First-principles data

Q: What does DFT (r2SCAN) give for orthorhombic Li2CaTa2O7 (Cmcm, #63)?
A: The unit cell volume is 551.0 Å³ and the number of atoms in the cell is 48.

Q: What does vdW-DF-C09 give for Sr2IrPt3Tl4 (P-4m2)?
A: The unit cell volume (Z = 1) is 236.5 Å³.

Task: estimate the DFT (r2SCAN) result for orthorhombic Al4SnO7 (Pmn21, #31).
Answer: unit cell volume (24 atoms) 325.0 Å³

Q: What does DFT (PBEsol) give for orthorhombic NbRu3Ni2Al4 (Amm2, #38)?
A: The unit cell volume (20 atoms) is 263.7 Å³.

Task: estimate the DFT (r2SCAN) result for rhombohedral Lu4Sn3GeO14 (R-3m, #166).
Answer: unit cell volume (hexagonal axes) 796.7 Å³ and number of formula units Z 3

Q: What does HSE06+D3 give for CaBe2As2 (P-3m1)?
A: The unit cell volume is 83.50 Å³ and the number of atoms in the cell is 5.

Q: What does hybrid DFT (HSE06) give for monoclinic Be2Si2P3As (C2, #5)?
A: The unit cell volume is 273.0 Å³ and the number of formula units Z is 2.

Task: estimate the DFT (PBEsol) result for monoclinic Nb2W3 (C2/m, #12).
Answer: unit cell volume (10 atoms) 162.9 Å³ and volume per atom 16.29 Å³